Calculated properties

When Mg2C3 in C2/m is calculated with DFT (r2SCAN), the magnesium electric field gradient (V_zz) is 0.78 ×10²¹ V/m², the EFG asymmetry (Mg) is 0.45, the magnitude of C_Q(Mg) is 3.75 MHz and the max. NQR freq. (Mg) is 1.09 MHz.

We ran r²SCAN+rVV10 on C26H28CoN6O8 in P-1 and found that its cobalt electric field gradient (V_zz) is -12.1 ×10²¹ V/m², its EFG asymmetry (Co) is 0.93, its magnitude of C_Q(Co) is 123 MHz and its max. NQR freq. (Co) is 23.9 MHz.